crystal & space group & case & functional & result \\
\hline
SrPd & Cmcm & neutral Sr vacancy, Sr-rich & r2SCAN & formation enthalpy 3.16 eV \\
Ga3Mn5 & #65 & - & r2SCAN, harmonic & phonon cutoff frequency from r2SCAN 260 cm⁻¹; lowest phonon frequency at cell-doubling wave vectors from r2SCAN (negative values denote imaginary modes) 62 cm⁻¹; upper-to-lower edge frequency ratio of the lowest phonon band gap (r2SCAN, 1 if no gap) 1; harmonic ρc_v(298 K) from r2SCAN 2.753 MJ/(m³·K) \\
HfLa2Pt2Zr & #72 & - & r2SCAN & product of resistivity and electron mean free path along the least favourable axis 15.7 ×10⁻¹⁶ Ω m² \\
Ge2PtRh & #11 & - & r2SCAN & incompressibility 171 GPa \\